Calculated properties

Task: estimate the DFT-r2SCAN result for intermetallic Co2Ag2CuRu (C2/m).
Answer: unit cell volume 335.7 Å³ and number of formula units Z 4